trigonal Ba$_3$O$_9$Ti$_2$Zr (No. 164) by SevenNet-0 (machine-learned potential) => unit-cell volume (Z = 1) 207.5 Å³